Calculated properties

Compound	Space group	Case	Theory	Remark	Electron-phonon resistivity at 300 K [uOhm cm]	measured
intermetallic Ni2InSn	P4/mmm	-	r²SCAN	-	22.2	-
ScAuZnIn	F-43m	-	PBEsol	doubtful: two programs disagree under PBEsol	16.7	-
intermetallic Re4Pt3	P-3m1	-	r²SCAN	-	30.1	-
ruthenium palladium silicide RuPdSi	F-43m	-	r²SCAN	-	8.7	-
titanium tantalum carbide TiTaC2	R-3m	-	r²SCAN	-	15.0	-
Ba2SrCd2	P-3m1	on the lattice of Ba2SrIn2	PBEsol	-	97.7	-
ThHg2	P63/mmc	-	PBEsol+SOC	-	74.0	-
hcp aluminum	-	-	r²SCAN	-	2.4	Al (phase not stated): resistivity 2.65 μΩ cm (pure metal)